{"compound": "tetragonal Hf4FeIr3", "space_group": "I4/mmm, #139", "method": "rev-vdW-DF2", "total magnetization per formula unit [μB]": 1.12}
{"compound": "monoclinic CaAu2Si", "space_group": "P2_1/c, #14", "method": "r²SCAN", "total magnetic moment per formula unit [μB]": 0.00}
{"compound": "AlB2-type VB2", "space_group": "P6/mmm", "method": "BLYP", "net magnetic moment [μB/formula unit]": 0.00}
{"compound": "MgIn", "space_group": "P4/mmm", "method": "r²SCAN", "magnetic moment [μB per formula unit]": 0.00}